First-principles data

cubic germanium monosulfide (space group No. 225) / r2SCAN+SOC / conventional cell volume 156.8 Å³ / number of formula units Z 4 / volume per atom 19.61 Å³
orthorhombic Ta6MoW4Fe (space group No. 44) / SevenNet-l3i5 (machine-learned potential) / cell volume 401.4 Å³ / number of atoms in the cell 24